DFT results

## HfMoN2 [P-3m1]
GGA-PBEsol results
cell volume V: 42.66 Å³
number of formula units Z: 1

## Zr3C2 [R-3m]
TM results
cell volume V (hexagonal axes, Z = 3): 232.2 Å³
volume per atom: 15.48 Å³

## LiBa4Ga5Se12 [P-421c]
r²SCAN+D4 results
cell volume V: 1215 Å³
number of atoms in the cell: 44
volume per atom: 27.62 Å³

## CsNa2Sb [Fm-3m]
GGA-PBEsol results
cell volume V: 509.8 Å³
number of formula units Z: 4

## CaAgRhF6 [P42nm]
r²SCAN results
cell volume V (18 atoms): 268.2 Å³

## V2WO8 [P2]
GGA-PBEsol results
remark: doubtful: it relaxed to a cell whose proportions differ from the given one's by over 8%
cell volume V (11 atoms): 140.3 Å³

## Cs2NpBr8 [C2/m]
r²SCAN+rVV10 results
cell volume V: 954.4 Å³
number of formula units Z: 2
volume per atom: 43.38 Å³

## hexagonal close-packed Mg
r²SCAN+D3(BJ) results
cell volume V: 44.13 Å³
number of atoms in the cell: 2

## La3ScS6 [P3m1]
GGA-PBEsol results
cell volume V (Z = 1): 239.0 Å³

## SrAgRhH6 [F-43m]
r²SCAN results
cell volume V: 382.1 Å³
number of atoms in the cell: 36

## Co2Ag [I4/mmm]
PET-OMat-S (machine-learned potential) results
cell volume V: 79.57 Å³
number of atoms in the cell: 6
volume per atom: 13.26 Å³

## Ba2MgAsP [Cmc21]
r²SCAN+rVV10 results
cell volume V (Z = 4): 625.2 Å³
volume per atom: 31.26 Å³

## W2Se3Te [P3m1]
PBE+D3(BJ) results
cell volume V (6 atoms): 125.3 Å³

## PbHgS2 [P3m1]
DFT-LDA results
cell volume V: 113.9 Å³
number of atoms in the cell: 4
volume per atom: 28.48 Å³

## Ga5P2As2Sb [R3m]
GGA-PBEsol results
cell volume V (hexagonal axes): 681.8 Å³
number of formula units Z: 3
volume per atom: 22.73 Å³

## SrMgO2 [P4/nmm]
vdW-DF3-opt2 results
cell volume V: 109.9 Å³
number of atoms in the cell: 8

## Au5PdSn6 [P-3m1]
vdW-DF results
cell volume V (Z = 1): 305.3 Å³

## BaSr3Ir [Cmcm]
r²SCAN+rVV10 results
cell volume V: 912.0 Å³
number of formula units Z: 4

## GeSi5 [Pm]
GGA-PBEsol results
cell volume V (12 atoms): 245.3 Å³

## Ti5C2N3 [I4/mmm]
GGA-PBE results
cell volume V: 195.8 Å³
number of atoms in the cell: 20

## Hg5SeTe4 [Cm]
RPBE results
cell volume V: 739.0 Å³
number of formula units Z: 2
volume per atom: 36.95 Å³

## InZr2S4 [P2/m]
r²SCAN+rVV10 results
cell volume V: 176.0 Å³
number of formula units Z: 1
volume per atom: 25.15 Å³

## Ga4AlNAs4 [I-4m2]
GGA-PBEsol results
cell volume V (20 atoms): 400.1 Å³

## Y2MoN3 [C2/m]
r²SCAN results
cell volume V: 324.5 Å³
number of atoms in the cell: 24

## Fe3(PO4)(OH)6·3H2O [R3m]
r²SCAN+U+rVV10 results
cell volume V (hexagonal axes, Z = 3): 753.4 Å³
volume per atom: 8.660 Å³

## TiPd [P4/nmm]
HSE results
cell volume V: 62.63 Å³
number of atoms in the cell: 4
volume per atom: 15.66 Å³

## CdNiO2 [Fd-3m]
MACE-MPA-0 (machine-learned potential) results
cell volume V (64 atoms): 732.3 Å³
volume per atom: 11.44 Å³

## Mg3ZnSe4 [R-3m]
optB86b-vdW results
cell volume V (hexagonal axes, 24 atoms): 483.2 Å³

## NaInH4 [Cmcm]
GAM results
remark: doubtful: it relaxed to a cell whose proportions differ from the given one's by over 8%
cell volume V (24 atoms): 418.5 Å³

## Mg5I2O12 [R-3]
r²SCAN results
cell volume V (hexagonal axes): 603.6 Å³
number of atoms in the cell: 57

## Na4TaNb3N8 [P-4]
GGA-PBEsol results
cell volume V: 248.0 Å³
number of formula units Z: 1

## Tl2H2I3Br [Fmm2]
PET-MAD-S 1.6 (machine-learned potential) results
cell volume V (32 atoms): 1039 Å³
volume per atom: 32.46 Å³